First-principles data

When FePt3 [P4/mmm] is calculated with PBEsol+SOC, the net magnetic moment is 0.00 μB per formula unit.

When L12 FeCu₃ is calculated with LDA (remark: not the ground state), the total magnetic moment is 2.55 μB/formula unit.